xenotime ErPO4, vacant Er site by r²SCAN with HSE06 band edges -> zero phonon line (electron capture at charge -2) 5.48 eV, relaxation energy (electron capture at charge -2) 1.35 eV, mean phonon energy (electron capture at charge -2) 80 meV, lower bound on the Huang Rhys factor (electron capture at charge -2) 16.9, classical barrier to nonradiative capture (electron capture at charge -2) 3.15 eV, emission peak if radiative (electron capture at charge -2) 4.13 eV
BeZn3S4 (I-42m), Ni substituting for Zn, site at 0 0 0, multiplicity 2, Wyckoff letter a by r²SCAN with HSE06 band edges -> zero phonon line (hole capture at charge -1) 2.32 eV, relaxation energy (hole capture at charge -1) 0.30 eV, mean phonon energy (hole capture at charge -1) 39 meV, lower bound on the Huang Rhys factor (hole capture at charge -1) 7.6, classical barrier to nonradiative capture (hole capture at charge -1) 3.43 eV, emission peak if radiative (hole capture at charge -1) 2.02 eV